Simulation summary

Calculations on Mg2InB2 in P63/mmc with r²SCAN yield a unit cell volume of 144.4 Å³, a number of formula units Z of 2 and a volume per atom of 14.44 Å³. With GFN1-xTB (tight binding), we obtain for tin in #225 a unit cell volume of 80.42 Å³ and a number of atoms in the cell of 4. With GGA-PBEsol, we obtain for zinc blende beryllium selenide in #216 a unit cell volume of 135.2 Å³ and a number of formula units Z of 4. With DFT-LDA, we obtain for AuGaSeTe in #24 a unit cell volume (16 atoms) of 415.9 Å³. Calculations on SnPbGe2 in #115 with GGA-PBE yield a unit cell volume of 126.8 Å³ and a number of formula units Z of 1. Calculations on Cu4GaSn in #63 with r²SCAN yield a unit cell volume of 341.5 Å³ and a number of atoms in the cell of 24. Calculations on RbLiH2Br2Cl2 in #5 with revM06 yield a unit cell volume of 404.3 Å³ and a number of atoms in the cell of 16. Calculations on HfAuBe in #194 with r²SCAN yield a unit cell volume (Z = 2) of 95.76 Å³.